Simulation summary

PET-OMAD-S (machine-learned potential) predicts that lithium azide in R-3m, #166 has a conventional cell volume (hexagonal axes, Z = 3) of 129.8 Å³.